U-Pt-Cd compound UPt$_{4}$Cd (No. 216) by rVV10 (remark: not the ground state) → formation energy -0.62 eV/atom
Ca$_{6}$PdSb$_{2}$Au$_{3}$ (No. 71) by DFT (r2SCAN) → formation energy -0.93 eV/atom
CsBiSeS (No. 8) by PET-OMAD-S (machine-learned potential) → formation energy -0.79 eV/atom
Zr2AgGe2 (P4/mbm) by DFT (r2SCAN) → formation energy -0.59 eV/atom
BiMg$_{4}$Se$_{2}$I (No. 82) by DFT (r2SCAN) → formation energy -0.98 eV/atom
HfTiNS (R3m) by DFT (PBEsol) → formation energy -1.68 eV/atom
Y-Mg-Zn compound YMg$_{2}$Zn (No. 63) by DFT (r2SCAN) → formation energy -0.21 eV/atom
Zn-Al compound Zn$_{3}$Al$_{5}$ (No. 166) by MACE-MPA-0 (machine-learned potential) → formation energy 0.02 eV/atom
Pd-Tl compound Pd$_{19}$Tl$_{5}$ (No. 25) by DFT (r2SCAN) → formation energy -0.18 eV/atom
Co-Ni-In-Bi compound CoNiInBi (No. 31) by DFT (PBEsol) → formation energy 0.06 eV/atom
CdInSbSe (R3m) by DFT (r2SCAN) → formation energy -0.47 eV/atom
orthorhombic LiAgZn₂F₈ (Cmmm) by DFT (r2SCAN) → formation energy -2.19 eV/atom
barium magnesium telluride (BaMg$_{3}$Te$_{4}$) (No. 194) by optB88-vdW → formation energy -0.97 eV/atom
Zn$_{3}$Ni$_{4}$Sb$_{2}$O$_{12}$ (No. 15) by r2SCAN+U → formation energy -1.55 eV/atom
Ti4Rh (R-3m) by DFT (r2SCAN) → formation energy -0.40 eV/atom
V4GaC2S (P-6m2) by DFT (r2SCAN) → formation energy -0.71 eV/atom
Zr$_{3}$P$_{2}$SeI (No. 160) by r2SCAN+D4 → formation energy -1.46 eV/atom
aluminum silicide (Al$_{8}$Si) (No. 139) by DFT (r2SCAN) → formation energy 0.06 eV/atom
scandium iron boride (ScFe$_{3}$B$_{4}$) (No. 63) by DFT (r2SCAN) → formation energy -0.32 eV/atom
Zr2SiGeO8 (Pmma) by hybrid DFT (HSE06) → formation energy -2.78 eV/atom
Ta-Au compound TaAu$_{4}$ (No. 87) by r2SCAN+rVV10 → formation energy 0.01 eV/atom
Hf-Sn compound Hf$_{2}$Sn (No. 140) by PET-MAD-S 1.6 (machine-learned potential) → formation energy -0.32 eV/atom
C$_{9}$H$_{9}$NO$_{2}$ (No. 2) by r2SCAN+rVV10 → formation energy -0.23 eV/atom
Er2Fe3Si5 (P4/mnc) by DFT (r2SCAN) → formation energy -0.57 eV/atom